First-principles data

Formula & Space group & Method & Result \\
\hline
Pd2AgAu & P2/m & SevenNet-l3i5 (machine-learned potential) & volume of the unit cell (Z = 1) 66.57 Å³ \\
Rh8Ge & I4/mmm & PET-MAD-S 1.6 (machine-learned potential) & cell volume (18 atoms) 247.8 Å³ \\
Ru2PO5 & I41/amd & DFT (PBEsol) & cell volume 360.0 Å³; number of atoms in the cell 32 \\
Rb4InGe3Br12 & Im-3m & r²SCAN+rVV10 & volume of the conventional unit cell 1322 Å³; number of formula units Z 2 \\
Ge2WO5 & P-1 & r2SCAN meta-GGA & cell volume (32 atoms) 376.6 Å³ \\
1T-TiTe2 & P-3m1 & PBE+D3 & unit cell volume 75.54 Å³; number of formula units Z 1 \\
WMoRuCu & Pmm2 & r2SCAN meta-GGA & cell volume 56.90 Å³; number of formula units Z 1 \\
CaInAlCl4F2 & C2 & HISS & unit-cell volume 454.8 Å³; number of formula units Z 2 \\
Y6CuAg2 & P-62m & r²SCAN+rVV10 & unit cell volume 238.0 Å³; number of formula units Z 1; volume per atom 26.45 Å³ \\
MgCuO2 & Ama2 & DFT (PBE) & unit cell volume (32 atoms) 403.7 Å³ \\
LaNiB & P213 & DFT (PBE) & cell volume (12 atoms) 194.4 Å³ \\
La6Ge2RuS14 & P3 & r2SCAN meta-GGA & cell volume V (Z = 1) 540.3 Å³ \\
silica & P6322 & DFT (PBE) & volume of the conventional unit cell 195.4 Å³; number of formula units Z 4 \\
LaThS2 & R-3m & r2SCAN meta-GGA & volume of the conventional unit cell (hexagonal axes, 12 atoms) 292.6 Å³; volume per atom 24.38 Å³ \\
Na2In2Mo9Se11 & C2/c & HSE06 hybrid DFT & conventional cell volume (96 atoms) 2179 Å³ \\
In3GaAlP4As & Cm & DFT-LDA & volume of the unit cell 463.9 Å³; number of formula units Z 2 \\
MgSn2Se3 & C2/c & DFT (PBEsol) & unit cell volume 591.3 Å³; number of formula units Z 4 \\
SnZrSe4 & I-4 & DFT-LDA & volume of the conventional unit cell (Z = 2) 339.5 Å³; volume per atom 28.29 Å³ \\
Cu2Al6O5(BO3)4 & Cm & r2SCAN meta-GGA & unit cell volume (58 atoms) 634.5 Å³; volume per atom 10.94 Å³ \\
Te2SeI2 & R-3m & optB86b-vdW & unit-cell volume (hexagonal axes, 15 atoms) 504.0 Å³ \\
α-gallium(III) oxide & R-3c & r2SCAN meta-GGA & unit-cell volume (hexagonal axes, Z = 6) 291.5 Å³ \\
PbSrCrSnO6 & F-43m & MACE-MPA-0 (machine-learned potential) & cell volume (40 atoms) 519.1 Å³ \\
CaPbO3 & Pnma & r2SCAN meta-GGA & unit cell volume (Z = 4) 273.6 Å³ \\
La2Ti2HfZrPt4 & C222 & rev-vdW-DF2 & unit cell volume 437.8 Å³; number of formula units Z 2 \\